{"formula": "MgBe2H6", "sg": "C2/c, no. 15", "xc": "DFT (r2SCAN)", "volume [Å^3/atom]": 8.7}
{"formula": "CuSnO2", "sg": "P4mm, no. 99", "case": "sheet, 2 layers", "xc": "PBE+D3(BJ)", "remark": "doubtful", "cleaving energy [J/m²]": 0.45}
{"formula": "zinc-blende Sn0.5Ge0.5", "case": "+3% biaxial strain in the (001) plane", "xc": "SCAN", "density of states within about 0.2 eV of the Fermi energy [states/eV per atom]": 0.056}
{"formula": "Tl8Si3Te3Se7", "sg": "P1, no. 1", "xc": "r2SCAN+rVV10", "magnetization M [μ_B/atom]": 0.00}
{"formula": "RbTi2OTe2", "sg": "P4/mmm, no. 123", "case": "no spin", "xc": "r2SCAN+rVV10", "formation enthalpy [eV atom⁻¹]": -1.68}
{"formula": "LiV2F5", "sg": "I4_1/amd, no. 141", "xc": "r2SCAN+U", "magnetization M [μ_B/atom]": 0.00}
{"formula": "BaCaSiO4", "sg": "P3m1, no. 156", "xc": "DFT (r2SCAN)", "ε_∞": 3.22, "minimum optical phonon frequency at q = 0 [1/cm]": -177, "highest zone-centre vibrational frequency including the LO shift [1/cm]": 1074}
{"formula": "Ba3Pb5S8", "sg": "R3m, no. 160", "xc": "r2SCAN+rVV10", "theoretical density [g/cm³]": 6.13, "energy of cohesion [eV atom⁻¹]": 4.25}
{"formula": "TaRuGe", "sg": "P4/nmm", "xc": "DFT-PBE", "formation enthalpy [eV atom⁻¹]": -0.29}
{"formula": "TiAlRu2", "sg": "P4/mmm", "xc": "DFT-PBEsol", "compression modulus [GPa]": 228}
{"formula": "RhTeCl", "sg": "P6_3mc, no. 186", "xc": "r2SCAN+D4", "formation enthalpy [eV atom⁻¹]": -0.70}
{"formula": "IrPtP", "sg": "F-43m, no. 216", "xc": "DFT-PBEsol", "volume [Å^3/atom]": 14.6}